Computed values

## Pt$_2$PdTe$_2$ (P$\bar{1}$, No. 2)
r²SCAN results
ρλ figure of merit along the worst transport axis: 21.1 ×10⁻¹⁶ Ω m²

## RuNi$_3$Y$_2$As$_4$ (P$\bar{4}$m2, No. 115)
r²SCAN results
ρλ figure of merit along the worst transport axis: 38.1 ×10⁻¹⁶ Ω m²
degree of spin polarization of the current: 15 %

## ordered Zr$_{0.5}$Ti$_{0.5}$Te$_2$ (C2/m, No. 12)
r2SCAN+rVV10 results
ρλ figure of merit along the worst transport axis: 88.1 ×10⁻¹⁶ Ω m²

## PdTiP (P$\bar{6}$2m, No. 189)
r²SCAN results
ρλ figure of merit along the worst transport axis: 36.6 ×10⁻¹⁶ Ω m²
degree of spin polarization of the current: 19 %

## W6Mo3Cr (P21/m)
r²SCAN results
ρλ figure of merit along the worst transport axis: 10.3 ×10⁻¹⁶ Ω m²

## Pd$_2$MgCa$_2$ (Immm, No. 71)
r²SCAN results
ρλ figure of merit along the worst transport axis: 17.8 ×10⁻¹⁶ Ω m²

## Mg2Rh3Al (Cmmm)
r²SCAN results
ρλ figure of merit along the worst transport axis: 10.7 ×10⁻¹⁶ Ω m²

## TmSc2Cu (Pnma)
r²SCAN results
ρλ figure of merit along the worst transport axis: 53.6 ×10⁻¹⁶ Ω m²

## ZnNiV (I4mm, No. 107)
r²SCAN results
ρλ figure of merit along the worst transport axis: 12.2 ×10⁻¹⁶ Ω m²

## Zr$_3$AsP$_2$ (P6$_3$/mmc, No. 194)
r²SCAN results
ρλ figure of merit along the worst transport axis: 18.3 ×10⁻¹⁶ Ω m²

## In$_3$CoY$_4$ (P4/mmm, No. 123)
r²SCAN results
ρλ figure of merit along the worst transport axis: 74.8 ×10⁻¹⁶ Ω m²
degree of spin polarization of the current: 29 %

## Au$_2$Cu$_3$La$_2$ (C2/m, No. 12)
r²SCAN results
ρλ figure of merit along the worst transport axis: 22.4 ×10⁻¹⁶ Ω m²

## ordered Hf$_{4.5}$Ti$_{0.5}$In (P4/mmm, No. 123)
r²SCAN results
ρλ figure of merit along the worst transport axis: 29.4 ×10⁻¹⁶ Ω m²

## Zn$_2$Au$_3$Ca$_2$ (C2/m, No. 12)
r²SCAN results
ρλ figure of merit along the worst transport axis: 16.8 ×10⁻¹⁶ Ω m²

## ZnAgPtLa$_2$ (P2$_1$/m, No. 11)
r²SCAN results
ρλ figure of merit along the worst transport axis: 34.0 ×10⁻¹⁶ Ω m²

## InRhTi$_2$ (P4/mmm, No. 123)
r²SCAN results
ρλ figure of merit along the worst transport axis: 23.6 ×10⁻¹⁶ Ω m²

## GaCuPt$_{14}$ (Amm2, No. 38)
r²SCAN results
ρλ figure of merit along the worst transport axis: 16.7 ×10⁻¹⁶ Ω m²

## V$_5$TiC$_3$ (C2/m, No. 12)
r²SCAN results
ρλ figure of merit along the worst transport axis: 18.3 ×10⁻¹⁶ Ω m²

## AuRu$_2$Sc$_8$ (Imm2, No. 44)
r²SCAN results
ρλ figure of merit along the worst transport axis: 72.7 ×10⁻¹⁶ Ω m²

## Co$_2$Si$_3$P (P$\bar{4}$m2, No. 115)
r²SCAN results
ρλ figure of merit along the worst transport axis: 14.4 ×10⁻¹⁶ Ω m²

## Sn$_2$Ga$_2$Ca$_3$ (C2/m, No. 12)
r²SCAN results
ρλ figure of merit along the worst transport axis: 61.5 ×10⁻¹⁶ Ω m²

## PdCa$_2$Si$_2$ (P4/mbm, No. 127)
r²SCAN results
ρλ figure of merit along the worst transport axis: 71.8 ×10⁻¹⁶ Ω m²

## YScTeSe (R3m)
r²SCAN results
ρλ figure of merit along the worst transport axis: 195 ×10⁻¹⁶ Ω m²

## ZnY$_6$Te$_3$S$_2$ (C2/m, No. 12)
r2SCAN+rVV10 results
ρλ figure of merit along the worst transport axis: 53.9 ×10⁻¹⁶ Ω m²

## CoMo$_4$V$_5$ (P4/mmm, No. 123)
r²SCAN results
ρλ figure of merit along the worst transport axis: 14.1 ×10⁻¹⁶ Ω m²
degree of spin polarization of the current: -15 %

## Zr$_8$C$_2$O (C2/m, No. 12)
r²SCAN results
ρλ figure of merit along the worst transport axis: 34.9 ×10⁻¹⁶ Ω m²

## Ag$_3$CaTe$_3$ (R$\bar{3}$, No. 148)
r2SCAN+rVV10 results
ρλ figure of merit along the worst transport axis: 33.6 ×10⁻¹⁶ Ω m²

## Y3MgIr2 (P4/mmm)
r²SCAN results
ρλ figure of merit along the worst transport axis: 24.2 ×10⁻¹⁶ Ω m²

## Ag$_5$Se$_2$F (Cm, No. 8)
r²SCAN results
ρλ figure of merit along the worst transport axis: 191 ×10⁻¹⁶ Ω m²

## Fe5Ga3 (Cmmm)
r²SCAN results
ρλ figure of merit along the worst transport axis: 13.6 ×10⁻¹⁶ Ω m²
degree of spin polarization of the current: 80 %

## PdLiH (P4/mmm, No. 123)
r²SCAN results
ρλ figure of merit along the worst transport axis: 14.9 ×10⁻¹⁶ Ω m²

## CrLiCs$_2$S$_4$ (Fddd, No. 70)
r2SCAN+rVV10 results
ρλ figure of merit along the worst transport axis: 202 ×10⁻¹⁶ Ω m²
degree of spin polarization of the current: 100 %